With r²SCAN+rVV10, we obtain for YCrNbO7 in P21/c a cell volume (40 atoms) of 519.6 Å³.
With r²SCAN, we obtain for Sc2SbTe in P4/mmm a unit cell volume (Z = 1) of 101.6 Å³ and a volume per atom of 25.41 Å³.
With r²SCAN+rVV10, we obtain for MnSrF$_{6}$ in R-3m a cell volume (hexagonal axes, 24 atoms) of 291.0 Å³.
With PBE+U, we obtain for Na3CrF6 in P21/c a volume of the conventional unit cell of 260.2 Å³ and a number of formula units Z of 2.